DFT results

| Formula | Space group | Theory | Electronic density of states N(EF) with SO coupling [per eV per atom] |
|---|---|---|---|
| Y2NiPt3In2 | P3m1 | DFT-r2SCAN | 0.58 |
| triclinic IrCoCl₆ | No. 1 | r²SCAN+U+rVV10 | 0.34 |